trigonal Mg2CoSe3 (space group P-3m1, no. 164) / r2SCAN+rVV10 (remark: the magnetic order is undecided) / total magnetic moment per formula unit: 1.6 μB